| Compound | Symmetry | System | experimental value | Method | Remark | Result |
|---|---|---|---|---|---|---|
| monoclinic SnGe2O6 | C2/c | - | - | r2SCAN meta-GGA | - | energy separation between the two highest valence bands 0.04 eV |
| orthorhombic Ac2NI2Cl | Ibam | at 600 K | - | r²SCAN+rVV10 | - | κph 0.82 W m⁻¹ K⁻¹; monoisotopic lattice thermal conductivity 0.83 W m⁻¹ K⁻¹; lattice contribution to the thermal conductivity with 100 nm grains 0.74 W m⁻¹ K⁻¹; thermal diffusivity α (lattice only) 0.61 mm²/s; ρc_v 1.34 MJ/(m³ K); mode-heat-capacity-weighted average anharmonic linewidth as a percentage of frequency 4.6 |
| orthorhombic zinc telluride | Pnma | - | ZnTe (F-43m): thermal conductivity = 0.18 W/(cm K) (300 K, lattice part); ZnTe (sphalerite, F-43m): electronic permittivity = 7.28 | DFT (PBEsol) | doubtful: the cell may not be fully relaxed | mean clamped-ion dielectric constant 7.617; average κL at 300 K 2.656 W m⁻¹ K⁻¹; orientation-averaged phonon thermal conductivity at 300 K for isotopically pure material 2.688 W m⁻¹ K⁻¹ |
| orthorhombic palladium monosilicide | - | - | formation enthalpy = -0.28 eV/atom | AM05 | doubtful: it includes the strain energy of another functional's geometry | heat of formation -0.6 eV/atom |
| (10-14)-oriented trigonal Fe5Si surface | P-3m1 | - | - | r2SCAN meta-GGA | - | surface energy σ 2.5 J m⁻² |
| layered double perovskite Cs4CdSb2Cl12 | - | - | - | r²SCAN and r²SCAN+rVV10 | - | highest LO frequency of the IR-active modes 302 cm⁻¹ |
| InGeS3 | P-31m | - | - | HSE06+D3(BJ) | - | cell volume per atom 21 Å^3/atom |
| tetragonal MgPt5Zn2 | I4/mmm | - | - | r2SCAN meta-GGA | - | bare conduction-electron plasma energy Ep 3.66 eV; minimum unscreened plasma energy over polarizations 3.32 eV; localized surface plasmon resonance quality factor −ε1/ε2 at 633 nm 0.15; solar-weighted absorptance of an optically thick sample 36 %; visible transmittance T_vis at a film thickness of 10 nm 16 %; spectral width of the hyperbolic regime 0.00 eV |
| BiCrTeO6 | P-31c | - | - | r²SCAN+U | - | ΔE_hull 0.0 meV per atom; density ρ 6.95 g/cm³; E_form (SOC) -1.581 eV/atom |
| cubic CuAl | Pm-3m | +2.4% biaxial strain in the (001) plane, other dimensions held | - | HISS | - | mean density of states in a window of roughly ±0.2 eV centred on EF 0.288 states/eV per atom; avg. Fermi velocity vF 9.297 10⁵ m/s; mean in-plane normal stress in the tension-positive convention 4.752 GPa |
| tetragonal Ni8Au | I4/mmm | - | - | r2SCAN meta-GGA | - | B0 206 GPa |
| trigonal K3Mg2CoF9 | P-3m1 | - | - | r²SCAN+U | - | Nv at 300 K 2e+21 cm⁻³; valence-band separation Ev1 − Ev2 within the VBM spin channel 0.00 eV; absolute energy difference between the majority- and minority-spin VBMs 0.96 eV |
| trigonal CsMo3Br3Cl4 | P-31c | - | - | r²SCAN+U+rVV10 | - | average partial charge on cesium by Bader partitioning 0.87 e; average partial charge on molybdenum by Bader partitioning 1.09 e; average partial charge on bromine by Bader partitioning -0.62 e; average partial charge on chlorine by Bader partitioning -0.57 e |
| Mg3Ga2Sn | P4/mmm | - | - | r2SCAN meta-GGA | - | shortest Mg–Ga distance 2.91 Å; shortest Sn–Sn bond length 3.17 Å |
| monoclinic C8H3BrS3 | P21/c | - | - | HSE06 hybrid DFT | - | calculated minimum vertical gap between the valence and conduction bands 3.68 eV; calculated Eg^SOC 3.68 eV |
| monoclinic Sb2AsS2 | C2/m | H interstitial defect (H_i), in the growth that favours it most | - | r²SCAN+rVV10 with HSE06 band edges | - | formation energy E_f of the defect with charge +1 for a Fermi level at the top of the valence band 0.90 eV; formation energy E_f of the defect with charge 0 for a Fermi level at the top of the valence band 1.54 eV; formation energy E_f of the defect with charge -1 for a Fermi level at the top of the valence band 2.56 eV |
| BaCaSnSb2 | Cmc21 | - | - | r²SCAN+rVV10 | - | barium 5p occupation number per atom 6.0; Ba 5p-band center vs. VBM (occupied states) -13.63 eV; tin 5s occupation number per atom 1.8; Sn 5s-band center vs. VBM (occupied states) -6.61 eV; tin 5p occupation number per atom 2.5; antimony 5s occupation number per atom 1.7 |
| rhombohedral W7Rh6 | R-3m | - | - | SevenNet-0 (machine-learned potential) | - | heat of formation -0.1 eV/atom |
| monoclinic Pt5P2 | C2/c | - | - | r2SCAN meta-GGA | - | heat of formation -0.4 eV/atom |
| orthorhombic Pd2In | Pnma | - | - | r2SCAN meta-GGA | - | density ρ 10.97 g/cm³; formation energy ΔEcp relative to the most competing phases -10 meV per atom; cohesive energy 4.09 eV/atom; DOS(EF) 0.40 per eV per atom |
| tetragonal Ga4SnSb2Te | I-42m | - | - | r2SCAN meta-GGA | - | density ρ 5.43 g/cm³; formation energy ΔEcp relative to the most competing phases 18 meV per atom; cohesive energy 2.96 eV/atom |
| orthorhombic Nb2WAu | Cmmm | - | - | r2SCAN meta-GGA | - | volume-specific absorption cross-section σ_abs/V of a small sphere in H₂O (400–700 nm) 12 μm²/μm³; volume-specific absorption cross-section σ_abs/V of a small sphere in H₂O (700–1350 nm) 3.5 μm²/μm³ |
| monoclinic AgZnAlSe3 | Cm | - | - | vdW-DF-cx | - | calculated band gap Eg 0.5 eV |
| Mn3O4 | I41/amd | - | - | SCAN | - | polycrystalline shear modulus G 49.1 GPa; Young's modulus of a randomly oriented polycrystal 133 GPa; Poisson coefficient ν in the isotropic approximation 0.350; elastic modulus C11 277 GPa; elastic modulus C12 94.1 GPa; elastic modulus C13 110 GPa |